Computed values

- ruthenium iridium oxide (RuIrO₄) [Cmmm], under uniaxial strain of +2% in the [010] direction: GGA-PBEsol mean atomic volume 10.6 A^3/atom
- intermetallic TaPd₁₂Ga₃ [P4/mmm]: r²SCAN N(E_F) 0.53 per eV per atom